Simulation summary

an optimally tuned hybrid (PBE-based, with a spin-orbit correction) gives Mg4ZnO5 (C2/m, No. 12) a calculated lowest direct band gap minus fundamental band gap from the optimally tuned hybrid of 0.32 eV.